Simulation summary

Cs2VSb2 (Ibam)
functional: r2SCAN+rVV10
net magnetic moment per formula unit: 0.00 μB

Gd15TiO24 (No. 148)
functional: r2SCAN meta-GGA
remark: the magnetic order is undecided
total magnetic moment: 20.0 μB per formula unit

Fe5Pd3Pt2 (R-3m)
functional: DFT (PBE)
remark: another spin order may be lower
magnetic moment: 17.09 μB/formula unit

Mn3Co4Si (No. 139)
functional: r2SCAN+rVV10
net magnetic moment per formula unit: 13.00 μB

BaPb2Bi2Sb2 (No. 166)
functional: r2SCAN meta-GGA
magnetic moment per formula unit: 0.00 μB

FeIn2 (No. 70)
functional: PBEsol+SOC
remark: not the ground state
magnetic moment: 1.83 μB/formula unit

WP (No. 109)
functional: r2SCAN meta-GGA
net magnetic moment: 0.00 μB/formula unit

Sr2NiF6 (Cmce)
functional: PBE+U
remark: another spin order may be lower
net moment: 2.00 μB per formula unit

NiV2Br6 (P2/m)
functional: r2SCAN+rVV10
remark: the magnetic order is undecided
total spin moment per formula unit: 0.00 μB

K2AuAs (No. 63)
functional: r2SCAN meta-GGA
net moment: 0.00 μB per formula unit

CuTaVO6 (P21/c)
functional: r2SCAN meta-GGA
total magnetic moment: 0.00 μB per formula unit

Bi2InO5 (No. 62)
functional: r2SCAN meta-GGA
magnetic moment per formula unit: 0.00 μB

Lu6FeBi2 (P-62m)
functional: r2SCAN meta-GGA
total spin moment: 0.91 μB/formula unit

PdNb2O6 (No. 15)
functional: r2SCAN+U
magnetic moment per formula unit: 0.00 μB

CaAg8Cd3Zn12Ga8S32 (No. 1)
functional: r2SCANh
total magnetic moment per formula unit: 0.00 μB

W3O7(PO4) (P212121)
functional: r2SCAN meta-GGA
net magnetic moment: 0.00 μB per formula unit

Pb3Zr2TiO9 (No. 156)
functional: r2SCAN+rVV10
magnetic moment: 0.00 μB/formula unit

SbP8 (No. 2)
functional: r2SCAN+rVV10
net moment: 0.00 μB/formula unit

RuAu3P3 (P-1)
functional: r2SCAN+rVV10
magnetic moment: 0.00 μB/formula unit

Cs2Ru2Fe2O7 (No. 2)
functional: PBE+U
magnetic moment: 0.00 μB per formula unit

In2Si2O5 (No. 60)
functional: HSE06 hybrid DFT
total magnetic moment: 0.00 μB/formula unit

AgI2(AsF6) (P2/m)
functional: DFT (PBEsol)
total magnetic moment per formula unit: 0.00 μB

CsK2As7P4 (P1)
functional: r2SCAN+rVV10
net moment: 0.00 μB/formula unit

Sc5Bi4Te (No. 87)
functional: rev-vdW-DF2
net moment per formula unit: 0.00 μB